## NiIrSr2O6 (space group I4/m)
SevenNet-0 (machine-learned potential) results
cell volume V: 252.2 Å³
number of atoms in the cell: 20
volume per atom: 12.61 Å³